Q: What does r2SCAN+rVV10 give for Fm-3m Li2S(110) on I-42d ZnSiAs2(101), fit 2?
A: The work of interfacial separation is 0.599 J m-2, the shortest distance across the interface is 2.32 Å and the interface dipole is -0.741 eV.